Calculated properties

When Bi8Se3S [P3m1, trigonal] is calculated with PET-OMAD-S (machine-learned potential), the volume of the unit cell is 356.8 Å³ and the number of formula units Z is 1. When Ba2SrUO6 [R-3, rhombohedral] is calculated with DFT (PBEsol), the volume of the unit cell (hexagonal axes, 30 atoms) is 511.4 Å³. When Mn2SbO6 [P42/mnm] is calculated with r2SCAN+rVV10, the volume of the unit cell (Z = 2) is 185.8 Å³. When Ti5Rh4Pb2 [I4/mmm, tetragonal] is calculated with r2SCAN+rVV10, the volume of the unit cell (22 atoms) is 390.5 Å³. When Zr2CuZn2 [C2/m] is calculated with DFT (r2SCAN), the volume of the unit cell (20 atoms) is 346.6 Å³ and the volume per atom is 17.33 Å³. When W2CoAl3 [R-3m] is calculated with DFT (PBEsol), the volume of the unit cell (hexagonal axes) is 243.1 Å³ and the number of atoms in the cell is 18. We ran SOGGA11 on V2Co3Ni [C2] and found that its volume of the unit cell is 144.1 Å³, its number of atoms in the cell is 12 and its volume per atom is 12.01 Å³. We ran DFT-LDA on AlIn3 [I4/mmm, tetragonal] and found that its volume of the unit cell (8 atoms) is 183.7 Å³. We ran DFT (r2SCAN) on Li8Rh4O11 [P1, triclinic] and found that its volume of the unit cell (23 atoms) is 210.7 Å³ and its volume per atom is 9.160 Å³. When Au2AsPO8 [C2, monoclinic] is calculated with DFT (r2SCAN), the volume of the unit cell is 353.5 Å³ and the number of formula units Z is 2. We ran MACE-MPA-0+D3(BJ) (machine-learned potential) on Rb5SeCl3 [P-62m, hexagonal] and found that its volume of the unit cell (Z = 1) is 453.2 Å³. We ran DFT (r2SCAN) on NaTeO2Br [P2_1/m, monoclinic] and found that its volume of the unit cell is 200.6 Å³ and its number of atoms in the cell is 10.